Calculated properties

## YIrH6 [R-3m]
DFT-r2SCAN results
net moment: 0.00 μB/formula unit

## CaCoSi2 [Cmcm]
DFT-PBEsol results
net moment: 0.00 μB/formula unit

## triclinic ZrMnSe₃ [P-1, #2]
r2SCAN+rVV10 results
net moment: 0.00 μB/formula unit

## tetragonal Pt₂RaP [P4/nmm, #129]
r2SCAN+rVV10 results
net moment: 0.00 μB/formula unit

## rhombohedral TcMnBr₆ [R3, #146]
DFT-r2SCAN results
remark: the magnetic order is undecided
net moment: 2.0 μB/formula unit

## orthorhombic ZnCsCl₃ [Immm, #71]
DFT-r2SCAN results
net moment: 0.00 μB/formula unit

## trigonal Zn₈Mn₃Hf [P3m1, #156]
rev-vdW-DF2 results
remark: another spin order may be lower
net moment: 8.77 μB/formula unit

## trigonal Sn₃GeS₈ [P-3m1, #164]
HSE06+D3 results
net moment: 0.00 μB/formula unit

## CaMgTi2O6 [R3]
PBE0 results
net moment: 0.00 μB/formula unit

## monoclinic NbGdO₄ [C2/c, #15]
DFT-PBEsol results
remark: other calculations of this phase find no net moment
net moment: 7.00 μB/formula unit

## orthorhombic La₅Si₂Te₂ [Cmce, #64]
DFT-r2SCAN results
net moment: 0.00 μB/formula unit

## monoclinic Al₆TbLa₂ [C2/m, #12]
DFT-r2SCAN results
remark: 4f moments left out
net moment: 0.00 μB/formula unit